Calculated properties

Within PET-OMat-S (machine-learned potential), V4Co3Ru in Im-3m is found to have a unit cell volume of 200.8 Å³ and a number of atoms in the cell of 16.
Sc6SiTe4S in C2/m was studied in DFT (PBEsol), where its cell volume V equals 539.9 Å³ and its number of atoms in the cell equals 24.